DFT results

PBE run on Sn2GeSiS8 (Pmmm, #47) finished: volume of the unit cell (12 atoms) = 265.1 Å³, volume per atom = 22.09 Å³
HSE06 run on ZrNbMoPd (F-43m) finished: volume of the unit cell = 276.3 Å³, number of atoms in the cell = 16
r2SCAN run on K2Na2CuPdS4 (Cm, #8) finished: volume of the unit cell (20 atoms) = 443.9 Å³
PBEsol run on PdS (P63/mmc, #194) finished: volume of the unit cell (4 atoms) = 63.18 Å³